DFT results

Within r2SCAN+rVV10, Bi3S8Tl3U (space group R-3m) is found to have a formation enthalpy of -0.74 eV per atom.
NZr2 (space group P4_2/mnm) was studied in r2SCAN, where its formation enthalpy equals -1.38 eV per atom.
RbNpTiO5 (space group C2/c) was studied in r2SCAN+U, where its magnetic moment on the neptunium atom equals 1.81 Bohr magnetons.
Ti5ZnAl2 (space group I4/mmm) was studied in r2SCAN, where its intraband plasma frequency equals 2.97 eV, its root-mean-square Fermi velocity equals 2.33 ×10⁵ m/s, its ρ0 × λ equals 14.7 ×10⁻¹⁶ Ω m², its ωp,min equals 2.31 eV, its maximum plasma frequency equals 3.25 eV and its product of resistivity and electron mean free path along the most favourable axis equals 11.9 ×10⁻¹⁶ Ω m².
Within DD-RSH-CAM, Zn on S's site in Mg2ZnS3 (space group Cc) (site 4a at 0.38 0.08 0.13) (remark: further charges may be stable) is found to have an acceptor level (0/-) above Ev of 4.26 eV, an acceptor level (0/-) below Ec of 0.79 eV, a double acceptor level (-/2-) above Ev of 5.00 eV and a double acceptor level (-/2-) below Ec of 0.05 eV.
HfIrMnRh (space group P-42m) was studied in PBEsol, where its total magnetic moment per atom equals 1.17 μB/atom.
Al on the In site (Al_In) in ordered In0.25Al0.75As (space group P-43m) (at the chemical potential limit most favorable to the defect) was studied in r2SCAN with HSE06 band edges, where its defect formation energy of the 0 charge state for EF at the valence band edge equals -0.06 eV.
Within LDA, AsCu3S4 (space group P-43m) ((001)-plane biaxial strain: -2.4%, cell clamped out of plane) is found to have a density of states N(E) averaged over approximately EF ± 0.2 eV of 0.255 states/eV per atom.
Within r2SCAN, MgZrRhPd (space group F-43m) is found to have a DOS(EF) of 0.55 per eV per atom.
K2NaTlF6 (space group Fm-3m) was studied in HSE06, where its high-frequency dielectric constant ε∞ equals 2.04, its refractive index equals 1.43, its birefringence Δn equals 0.000, its R (below Eg) equals 0.031 and its high-frequency polarizability α∞ equals 10.1 Å³ per formula unit.
the AgBi3Br2O4 (110) surface (space group Amm2) (5.9 Å thin film) was studied in PBEsol, where its surface ionisation energy equals 5.12 eV.
Imma Ca3GeO(121) on Pm-3m Ca3SnO(110) was studied in r2SCAN+rVV10 with HSE06 band edges, where its valence band offset Ev(film) − Ev(substrate) equals -0.363 eV and its conduction band offset Ec(film) − Ec(substrate) equals 0.00551 eV.
MgCd2O3 (space group Cmc21) was studied in r2SCAN, where its calculated density equals 5.66 g/cm^3, its energy relative to the most stable decomposition products equals 85 meV/atom and its E_coh per atom equals 3.80 eV per atom.
Within HSE06, As2Ca2OSr2 (space group I4/mmm) is found to have a calculated smallest valence-to-conduction band separation at the same k-point of 1.77 eV.
Within PET-OMat-S (machine-learned potential), a Ge-on-As substitution (Ge_As) (next to 4 Ga) in ordered Ga2.5Al1.5N3As (space group P3m1) (sublattice concentration 1/6) is found to have a substitution energy of -0.12 eV.
The Li interstitial (Li_i) in cubic Hf3N4 (chemical potentials set by the host's decomposition products) was studied in r2SCAN with HSE06 band edges, where its defect formation energy E^f for a mid-gap Fermi level equals 5.02 eV.